DFT results

formula  space group  system  theory  cubic anharmonic force as a percentage of the harmonic force at classical thermal displacements  percentage contribution of four-phonon processes to the scattering of heat-carrying phonons  off-diagonal contribution to lattice thermal conductivity in percent
Bi₄VTe₇  P3̄m1, no. 164  for T = 300 K  r2SCAN+rVV10  21  8  7
Ba₃MnTi₂O₉  P6₃mc, no. 186  for T = 600 K  r2SCAN+U  20  9  28